DFT results

| Formula | Space group | Theory | Remark | Result |
|---|---|---|---|---|
| TiSe2/ML WS2 junction | - | r²SCAN+rVV10 with HSE06 band edges | this method failed a lab check: a barrier's change between two contacts, against spectra | φ_Bn 1.587 eV; φ_Bp 0.479 eV |
| NiNb2Se2S4 | C2/m | r²SCAN+rVV10 | - | mean imaginary part of the interband dielectric function from 800 to 2500 nm 6.4 |
| Pt4ZrScSi2 | Amm2 | r²SCAN | - | closest Pt–Si contact distance 2.42 Å; closest Sc–Si contact distance 2.75 Å; closest Zr–Si contact distance 2.75 Å |
| V3HfO9 | Cc | r²SCAN+U and HSE06 | signs depend on the cell's orientation | piezoelectric coefficient d11 -2.8 pC/N; piezoelectric coefficient d12 -1.1 pC/N; piezoelectric coefficient d13 0.0 pC/N; piezoelectric coefficient d15 -2.3 pC/N; piezoelectric coefficient d24 -0.3 pC/N; piezoelectric coefficient d26 2.0 pC/N |
| MgCd3O4 | P-43m | r²SCAN | - | electron Fröhlich coupling constant 0.663; electron polaron binding energy 39 meV; polaron mass for electrons 0.21 mₑ; average ħω_LO 58 meV |
| ZnCo2Sc6 | Immm | r²SCAN | - | mean atomic volume 19.3 Å3/atom |
| NiEuGe2 | Cmcm | r²SCAN | - | stiffness coefficient c44 62.1 GPa; stiffness coefficient c55 43.4 GPa; stiffness coefficient c66 53.8 GPa |
| ZnEuSb2 | P4/nmm | r²SCAN+rVV10 | - | mean atomic volume 25.6 Å3/atom |